{"formula": "ZrGeO4", "sg": "I41/amd", "case": "at 300 K", "xc": "r²SCAN", "κ_L along a [W m-1 K-1]": 13, "lattice thermal conductivity κ_l in the b direction [W m-1 K-1]": 13, "lattice thermal conductivity along [001] [W m-1 K-1]": 16}